Computed values

Q: What does r2SCAN+U+rVV10 give for NiSO3·6H2O [R3]?
A: The magnetic Curie temperature is 0.29 K, the molecular-field ordering temperature is 0.42 K, the Weiss constant θ is 0.42 K, the magnon bandwidth W is 0.22 meV, the spin-wave stiffness is 0.57 meV Å² and the exchange stiffness constant is 0.00 pJ/m.